MgCu2HfTe4 (I-42m) was studied in r²SCANh, where its cell volume V (16 atoms) equals 476.3 Å³. orthorhombic Fe<sub>2</sub>In (Cmmm) was studied in GGA-PBEsol (remark: not the ground state), where its conventional cell volume (6 atoms) equals 84.18 Å³. rhombohedral Cu<sub>3</sub>AuSn<sub>6</sub> (R-3m) was studied in PET-MAD-S 1.6 (machine-learned potential), where its volume of the conventional unit cell (hexagonal axes) equals 649.4 Å³, its number of atoms in the cell equals 30 and its volume per atom equals 21.65 Å³. Within r²SCAN+U, trigonal MgCrF<sub>6</sub> (P312) is found to have a cell volume V (Z = 1) of 89.20 Å³. Within GGA-PBEsol, GaAl2P2As (P3m1) is found to have a conventional cell volume (6 atoms) of 128.0 Å³ and a volume per atom of 21.33 Å³. cubic Rb<sub>2</sub>ZnPdF<sub>6</sub> (Fm-3m) was studied in r²SCAN, where its conventional cell volume (40 atoms) equals 596.8 Å³ and its volume per atom equals 14.92 Å³. Within r²SCAN, tetragonal LaCuOTe (P4/nmm) is found to have a cell volume (8 atoms) of 163.4 Å³. Within r²SCAN+D3(BJ), trigonal HfZrSe<sub>2</sub>Te<sub>2</sub> (P-3m1) is found to have a volume of the unit cell of 167.4 Å³ and a number of formula units Z of 1. Within HISS+SOC, trigonal PtPd<sub>2</sub> (P-3m1) is found to have a unit cell volume (Z = 1) of 44.59 Å³. tetragonal Ir<sub>2</sub>TiAl (I4/mmm) was studied in OFR2, where its cell volume (8 atoms) equals 112.9 Å³ and its volume per atom equals 14.11 Å³. Within r²SCAN, orthorhombic ordered In<sub>0.4</sub>Al<sub>0.6</sub>P<sub>0.8</sub>As<sub>0.2</sub> (Imm2) is found to have a unit cell volume of 457.9 Å³ and a number of atoms in the cell of 20. MgTi2O4 (R3m) was studied in r²SCAN, where its unit-cell volume (hexagonal axes, Z = 6) equals 457.4 Å³. trigonal K<sub>2</sub>PtC<sub>2</sub> (P-3m1) was studied in GGA-PBEsol, where its cell volume (5 atoms) equals 115.8 Å³. trigonal ZrVI<sub>6</sub> (P-31m) was studied in HSE06+D3(BJ) (remark: not the ground state), where its conventional cell volume (Z = 1) equals 279.7 Å³. monoclinic Cs<sub>4</sub>SnO<sub>4</sub> (P2<sub>1</sub>/c) was studied in r²SCAN+rVV10, where its cell volume V (Z = 4) equals 907.2 Å³ and its volume per atom equals 25.20 Å³. tetragonal TiPdPt<sub>2</sub> (P4/nmm) was studied in r²SCAN, where its unit cell volume equals 120.3 Å³ and its number of atoms in the cell equals 8. Within GGA-PBE, orthorhombic AlNbO<sub>4</sub> (Pnc2) is found to have a unit cell volume (12 atoms) of 124.4 Å³. Within GGA-PBEsol, tetragonal ordered Sc<sub>4</sub>ZrZn<sub>0.5</sub>Hg<sub>0.5</sub> (I4/mmm) is found to have a conventional cell volume (24 atoms) of 527.9 Å³. Cd4SnSe2Te3 (C2) was studied in r²SCAN, where its unit cell volume (20 atoms) equals 535.4 Å³. Sc5Ga3N8 (R-3m) was studied in GGA-PBEsol, where its unit cell volume (hexagonal axes, 48 atoms) equals 503.1 Å³. skutterudite IrAs<sub>3</sub> was studied in r²SCAN, where its unit cell volume equals 617.3 Å³ and its number of atoms in the cell equals 32. Within r²SCAN, orthorhombic BaSrTcO<sub>5</sub> (Pnma) is found to have a volume of the conventional unit cell (32 atoms) of 450.6 Å³ and a volume per atom of 14.08 Å³. tetragonal Cu<sub>2</sub>BeSiSe<sub>4</sub> (I-42m) was studied in r²SCAN+rVV10, where its cell volume equals 311.5 Å³ and its number of formula units Z equals 2. orthorhombic RuCuAl<sub>2</sub> (Cmme) was studied in PET-OMAD-S (machine-learned potential), where its conventional cell volume equals 209.0 Å³, its number of formula units Z equals 4 and its volume per atom equals 13.06 Å³. Within GGA-PBEsol, monoclinic Ta<sub>3</sub>Nb<sub>2</sub>Te<sub>4</sub> (Cm) is found to have a volume of the unit cell of 380.0 Å³ and a number of formula units Z of 2. tetragonal LiYbTe<sub>2</sub> (P4/mmm) was studied in r²SCAN, where its volume of the conventional unit cell equals 110.0 Å³, its number of atoms in the cell equals 4 and its volume per atom equals 27.49 Å³. Within MACE-MPA-0 (machine-learned potential), CaAg2SiSTe3 (Cm) is found to have a unit-cell volume (16 atoms) of 486.2 Å³ and a volume per atom of 30.39 Å³. Within GGA-PBEsol, trigonal VZr<sub>2</sub>N<sub>3</sub> (P-3m1) (remark: doubtful) is found to have a cell volume V (Z = 1) of 64.00 Å³. Fe3Al2Si3O12 (Ia-3d) was studied in r²SCAN+D3 (remark: D3 may have made this false), where its unit cell volume (Z = 8) equals 1510 Å³. trigonal Pb<sub>3</sub>Cd<sub>5</sub>S<sub>8</sub> (P3m1) was studied in PET-OMat-S (machine-learned potential), where its cell volume V (Z = 1) equals 472.2 Å³. triclinic GeSbF<sub>5</sub> (P1) was studied in vdW-DF3-opt2 (remark: doubtful: it relaxed to a cell whose proportions differ from the given one's by over 8%), where its unit cell volume equals 219.6 Å³ and its number of atoms in the cell equals 14. hexagonal Co<sub>4</sub>MgGe (P-6m2) was studied in GGA-PBE, where its cell volume (6 atoms) equals 73.29 Å³ and its volume per atom equals 12.22 Å³.